DFT results

Ni4AmO8 in C2/m by r²SCAN+U → volume 11.8 Å3/atom